| Compound | Symmetry | Method | Result | experimental value |
|---|---|---|---|---|
| Cl7 Cu2 Rb3 | Ccce, no. 68 | r2SCAN+rVV10 shifted to the HSE06 gap | index of refraction along a at a wavelength of 589 nm 2.23; refractive index along the b axis at 589 nm 2.44; index of refraction along c at a wavelength of 589 nm 2.23 | - |
| C17H16N2O4 | P-1, no. 2 | r2SCAN+rVV10 shifted to the HSE06 gap | refractive index at 589 nm in a direction 39° from the b axis 1.56; index of refraction at 4° to the a-axis for a wavelength of 589 nm 1.81; refractive index (589 nm, 33° from c) 1.95 | - |
| K2 Np1 Se6 Y2 | C2/m, no. 12 | r2SCAN+rVV10 shifted to the HSE06 gap | n(589 nm, E ⊥ ab) 2.20; index of refraction along a at a wavelength of 589 nm 2.46; refractive index along the b axis at 589 nm 2.46 | - |
| Er2 Se4 Sr1 | Pnma, no. 62 | r2SCAN+rVV10 shifted to the HSE06 gap | index of refraction along a at a wavelength of 589 nm 2.63; refractive index along the b axis at 589 nm 2.70; index of refraction along c at a wavelength of 589 nm 2.69 | - |
| tricalcium tellurate | R3, no. 146 | r2SCAN shifted to the HSE06 gap | refractive index for 589 nm light polarised normal to the c axis 1.84; index of refraction along c at a wavelength of 589 nm 1.82 | - |
| Rb2Sc2NpS6 | C2/m | r2SCAN+rVV10 shifted to the HSE06 gap | n(589 nm, E ⊥ ab) 2.10; index of refraction at 4° to the a-axis for a wavelength of 589 nm 2.33; index of refraction at 589 nm for light polarized almost perpendicular to the ac-plane 2.33 | - |
| O5 P1 W1 | C2/c, no. 15 | r2SCAN+U shifted to the HSE06 gap | index of refraction for 589 nm light polarized perpendicular to the bc-plane 2.02; refractive index along the b axis at 589 nm 2.06; index of refraction along c at a wavelength of 589 nm 2.27 | - |
| K2WBr4Cl2 | C2/m | r2SCAN+U+rVV10 shifted to the HSE06 gap | index of refraction at 19° to the a-axis for a wavelength of 589 nm 2.12; refractive index at 589 nm in a direction 24° from the b axis 2.20; refractive index (589 nm, 54° from c) 2.23 | - |
| GdAg3Cl6 | C2 | r2SCAN+rVV10 shifted to the HSE06 gap | refractive index (589 nm, 32° from c) 1.92; refractive index along the b axis at 589 nm 1.94; index of refraction at 12° to the a-axis for a wavelength of 589 nm 1.94 | - |
| Cu1 O9 Se3 Sr2 | P-1, no. 2 | r2SCAN shifted to the HSE06 gap | refractive index at 589 nm in a direction 34° from the b axis 1.79; index of refraction at 14° to the a-axis for a wavelength of 589 nm 1.83; refractive index (589 nm, 31° from c) 1.86 | - |
| C12H11Br2CuN3 | P2_1, no. 4 | r2SCAN+rVV10 shifted to the HSE06 gap | refractive index along the b axis at 589 nm 1.69; index of refraction at 5° to the a-axis for a wavelength of 589 nm 1.92; refractive index at 589 nm nearly normal to the ab plane 2.11 | - |
| Ag5 Cl8 Cr1 | Cmmm, no. 65 | r2SCAN+U shifted to the HSE06 gap | index of refraction along a at a wavelength of 589 nm 1.99; refractive index along the b axis at 589 nm 2.00; index of refraction along c at a wavelength of 589 nm 2.02 | - |
| K2 Ta1 Te4 Tl1 | I-4, no. 82 | r2SCAN+rVV10 shifted to the HSE06 gap | refractive index for 589 nm light polarised normal to the c axis 3.67; index of refraction along c at a wavelength of 589 nm 2.88 | - |
| magnesium telluride | R3m, no. 160 | r2SCAN+rVV10 shifted to the HSE06 gap | refractive index for 589 nm light polarised normal to the c axis 2.41; index of refraction along c at a wavelength of 589 nm 2.42 | - |
| AgBeCl3 | P21/c | r2SCAN+rVV10 shifted to the HSE06 gap | refractive index (589 nm, 6° from c) 1.79; refractive index along the b axis at 589 nm 1.80; refractive index at 589 nm nearly normal to the bc plane 1.82 | - |
| Y2AtCl2 | C2/m | r2SCAN+rVV10 shifted to the HSE06 gap | refractive index along the b axis at 589 nm 1.39; index of refraction at 7° to the a-axis for a wavelength of 589 nm 1.99; refractive index at 589 nm nearly normal to the ab plane 3.35 | - |
| BiCdO2At | P21/m | r2SCAN shifted to the HSE06 gap + spin-orbit coupling | refractive index along the b axis at 589 nm 2.73; index of refraction at 43° to the a-axis for a wavelength of 589 nm 2.91; refractive index (589 nm, 35° from c) 2.95 | - |
| cesium tetraperoxotantalate(V) | I-42m, no. 121 | r2SCAN shifted to the HSE06 gap | refractive index for 589 nm light polarised normal to the c axis 1.68; index of refraction along c at a wavelength of 589 nm 1.76 | - |
| P2 Si1 Sr1 | C2/c, no. 15 | r2SCAN shifted to the HSE06 gap | refractive index at 589 nm nearly normal to the ab plane 3.09; index of refraction at 7° to the a-axis for a wavelength of 589 nm 3.13; refractive index along the b axis at 589 nm 3.13 | - |
| Ag3 Sb1 Se6 Y2 | C2/m, no. 12 | r2SCAN shifted to the HSE06 gap | index of refraction at 39° to the a-axis for a wavelength of 589 nm 4.12; refractive index (589 nm, 50° from c) 4.49; refractive index along the b axis at 589 nm 4.89 | - |
| Na5 O4 Pu1 | C2/m, no. 12 | r2SCAN shifted to the HSE06 gap | index of refraction at 30° to the a-axis for a wavelength of 589 nm 1.31; refractive index at 589 nm in a direction 3° from the b axis 1.11; refractive index (589 nm, 40° from c) 1.81 | - |
| K2ZnH4 | Pnma | r2SCAN shifted to the HSE06 gap | index of refraction along a at a wavelength of 589 nm 1.74; refractive index along the b axis at 589 nm 1.74; index of refraction along c at a wavelength of 589 nm 1.73 | - |
| Ac2ONBr | I-4m2 | r2SCAN+rVV10 shifted to the HSE06 gap | refractive index for 589 nm light polarised normal to the c axis 2.36; index of refraction along c at a wavelength of 589 nm 2.27 | - |
| Na2MgSiO4 | Pna21 | r2SCAN shifted to the HSE06 gap | index of refraction along a at a wavelength of 589 nm 1.55; refractive index along the b axis at 589 nm 1.55; index of refraction along c at a wavelength of 589 nm 1.54 | Na2MgSiO4 (isometric): refractive index 1.523 (at 589 nm) |
| zinc telluride | P4_2/mnm, no. 136 | r2SCAN+rVV10 shifted to the HSE06 gap | refractive index for 589 nm light polarised normal to the c axis 2.93; index of refraction along c at a wavelength of 589 nm 2.90 | ZnTe (cubic (-43m), F-43m): refractive index 2.91 (at 700 nm); ZnTe (cubic, F-43m): refractive index 2.7 (at 10600 nm) |
| Li5 O5 Pa1 | C2/m, no. 12 | r2SCAN shifted to the HSE06 gap + spin-orbit coupling | refractive index (589 nm, 15° from c) 1.79; refractive index along the b axis at 589 nm 1.80; index of refraction at 36° to the a-axis for a wavelength of 589 nm 1.83 | - |
| N1 Sb1 Se1 | P2_1/c, no. 14 | r2SCAN+rVV10 shifted to the HSE06 gap | refractive index at 589 nm nearly normal to the bc plane 2.36; refractive index along the b axis at 589 nm 3.24; refractive index (589 nm, 3° from c) 3.28 | - |
| Br6 Mn1 Pd1 | C2/m, no. 12 | r2SCAN+U+rVV10 shifted to the HSE06 gap | refractive index (589 nm, 47° from c) 2.88; refractive index along the b axis at 589 nm 3.14; index of refraction at 28° to the a-axis for a wavelength of 589 nm 3.92 | - |
| Bi3 Ce1 S8 Tl3 | R-3m, no. 166 | r2SCAN shifted to the HSE06 gap + spin-orbit coupling | refractive index for 589 nm light polarised normal to the c axis 4.01; index of refraction along c at a wavelength of 589 nm 4.00 | - |
| Mg1 Mn1 N2 | R-3m, no. 166 | r2SCAN shifted to the HSE06 gap | refractive index for 589 nm light polarised normal to the c axis 4.15; index of refraction along c at a wavelength of 589 nm 3.08 | - |
| I8 In2 Ru1 | C2/m, no. 12 | r2SCAN+rVV10 shifted to the HSE06 gap | refractive index along the b axis at 589 nm 2.31; index of refraction at 15° to the a-axis for a wavelength of 589 nm 2.52; refractive index (589 nm, 15° from c) 2.82 | - |
| Al1 O22 Sr2 V11 | Amm2, no. 38 | r2SCAN+U shifted to the HSE06 gap | index of refraction along a at a wavelength of 589 nm 2.22; refractive index along the b axis at 589 nm 2.60; index of refraction along c at a wavelength of 589 nm 1.76 | - |